DFT results

compound  space group  functional  result
Ba2Mg3AuSn4  P-4m2  DFT-r2SCAN  average QTAIM charge of Ba 1.23 e; average QTAIM charge of Mg 1.43 e; average QTAIM charge of Au -1.01 e; average QTAIM charge of Sn -1.43 e
Ag2ZrSe3  P1  DFT-r2SCAN  average QTAIM charge of Ag 0.34 e; average QTAIM charge of Zr 2.04 e; average QTAIM charge of Se -0.91 e
AcGeRuO6  P-31c  DFT-r2SCAN  average QTAIM charge of Ac 2.43 e; average QTAIM charge of Ge 2.52 e; average QTAIM charge of Ru 2.14 e; average QTAIM charge of O -1.18 e
MgRh2PdB  P4/mmm  DFT-r2SCAN  average QTAIM charge of Mg 1.62 e; average QTAIM charge of Rh -0.57 e; average QTAIM charge of Pd -0.52 e; average QTAIM charge of B 0.04 e
MoPt3Si4  Pnma  DFT-r2SCAN  average QTAIM charge of Mo 0.37 e; average QTAIM charge of Pt -1.21 e; average QTAIM charge of Si 0.81 e
Rb2TiO3 (rubidium metatitanate)  Cmcm  DFT-r2SCAN  average QTAIM charge of Rb 0.84 e; average QTAIM charge of Ti 2.21 e; average QTAIM charge of O -1.30 e
Hg3PaSe2F6  C2/m  r2SCAN+rVV10  average QTAIM charge of Hg 0.48 e; average QTAIM charge of Pa 3.27 e; average QTAIM charge of Se -0.22 e; average QTAIM charge of F -0.71 e
Ti4C3  C2/m  DFT-r2SCAN  average QTAIM charge of Ti 1.51 e; average QTAIM charge of C -2.02 e